{"compound": "SrAuSn", "space_group": "No. 187", "method": "DFT-r2SCAN", "DOS at the Fermi level [per eV per atom]": 0.30}
{"compound": "SrRh3Sn2", "space_group": "No. 191", "method": "DFT-r2SCAN", "DOS at the Fermi level [per eV per atom]": 0.34}
{"compound": "LaHfZn17", "space_group": "No. 160", "method": "DFT-r2SCAN", "DOS at the Fermi level [per eV per atom]": 0.18}
{"compound": "RhZr2Te4", "space_group": "C2/m", "method": "r2SCAN+rVV10", "DOS at the Fermi level [per eV per atom]": 0.59}
{"compound": "Mg8CoGa2", "space_group": "No. 12", "method": "DFT-r2SCAN", "DOS at the Fermi level [per eV per atom]": 0.35}
{"compound": "Mg2VRh3", "space_group": "No. 65", "method": "DFT-r2SCAN", "DOS at the Fermi level [per eV per atom]": 0.29}
{"compound": "NaBa3RhO6", "space_group": "No. 167", "method": "DFT-r2SCAN", "DOS at the Fermi level [per eV per atom]": 0.13}
{"compound": "Ta3Mo2Rh", "space_group": "No. 65", "method": "DFT-r2SCAN", "DOS at the Fermi level [per eV per atom]": 0.38}
{"compound": "MgPdGa2", "space_group": "No. 63", "method": "DFT-r2SCAN", "DOS at the Fermi level [per eV per atom]": 0.28}
{"compound": "Ca5Mg2", "space_group": "R-3m", "method": "DFT-r2SCAN", "DOS at the Fermi level [per eV per atom]": 0.89}
{"compound": "Y3Cu4Sn4", "space_group": "No. 71", "method": "DFT-r2SCAN", "DOS at the Fermi level [per eV per atom]": 0.19}
{"compound": "Zr12AuAl3", "space_group": "No. 123", "method": "DFT-r2SCAN", "DOS at the Fermi level [per eV per atom]": 0.83}
{"compound": "Mg2TiRh5B2", "space_group": "P4/mbm", "method": "DFT-r2SCAN", "DOS at the Fermi level [per eV per atom]": 0.23}
{"compound": "La3Au9Sn2", "space_group": "No. 71", "method": "DFT-r2SCAN", "DOS at the Fermi level [per eV per atom]": 0.46}
{"compound": "La4Rh7Sb6", "space_group": "No. 229", "method": "DFT-r2SCAN", "DOS at the Fermi level [per eV per atom]": 0.58}
{"compound": "Ba3Mg2Ag4Zn2", "space_group": "No. 164", "method": "DFT-r2SCAN", "DOS at the Fermi level [per eV per atom]": 0.61}